DFT results

Formula; Symmetry; Theory; Result
Hf1 Ti2; P6̄m2, no. 187; HSE06; "unit cell volume (3 atoms) 56.21 Å³; volume per atom 18.74 Å³"
C₁₂H₁₆Cl₂CuN₄O₈; P1̄, no. 2; r²SCAN+rVV10; "unit cell volume 403.8 Å³; number of formula units Z 1; volume per atom 9.390 Å³"
In1 O40 Sc15 Sr16; Cm, no. 8; r2SCAN; "unit cell volume 2089 Å³; number of formula units Z 2; volume per atom 14.51 Å³"
TiCuZnAl; F-43m; OFR2; "unit cell volume 221.8 Å³; number of atoms in the cell 16"
Fe3 Y1; R3̄m, no. 166; r2SCAN; "unit cell volume (hexagonal axes, 36 atoms) 567.7 Å³; volume per atom 15.77 Å³"
barium pyroborate; P1̄, no. 2; r²SCAN+rVV10; unit cell volume (Z = 2) 275.4 Å³
Zr2Co2Au; P4/mbm; MACE-MPA-0 (machine-learned potential); unit cell volume (10 atoms) 164.5 Å³
CsCl-type AgLa; -; PBEsol; "unit cell volume 51.69 Å³; number of formula units Z 1"
Mg3Si2O5Cl4; P31m; r²SCAN+U+rVV10; "unit cell volume 209.0 Å³; number of atoms in the cell 14"
C1 Ge2 Si7; P1, no. 1; PBE; unit cell volume (Z = 1) 185.5 Å³
sodium bismuth sulfide; R3̄m, no. 166; PBE; unit cell volume (hexagonal axes, 12 atoms) 292.9 Å³
Bi2 Fe1 Gd6; P6̄2m, no. 189; r²SCAN+rVV10; "unit cell volume 257.0 Å³; number of atoms in the cell 9"
Al9 Ca1 Sr4; R3̄m, no. 166; r2SCAN; "unit cell volume (hexagonal axes, 42 atoms) 1043 Å³; volume per atom 24.84 Å³"
Ag1 Co1; P2/m, no. 10; EAM (force field); "unit cell volume 114.3 Å³; number of formula units Z 4"
rocksalt zirconium carbide; Fm3̄m, no. 225; r2SCAN; "unit cell volume (8 atoms) 104.6 Å³; volume per atom 13.07 Å³"
Al2 C4 Ti5 V1; P3̄m1, no. 164; MACE-MPA-0 (machine-learned potential); unit cell volume (Z = 1) 149.6 Å³